Crystal; Symmetry; Theory; Result
EuAl3(BO3)4; C2; r²SCAN and HSE06; elastic constant (C46) -11.9 GPa
tetragonal Ti5AlSb2; I4/mcm; r2SCAN meta-GGA; "electrons per atom (filled shells, Sb 5p) 3.8; band centre from the Fermi level (filled shells, Sb 5p) -3.82 eV"